| crystal | space group | functional | result |
|---|---|---|---|
| CuZn2S2I | P3m1 | DFT (r2SCAN) | magnetic moment 0.00 μB/formula unit |
| Cs2LiNbS4 | Fddd | r2SCAN+rVV10 | total spin moment per formula unit 0.00 μB |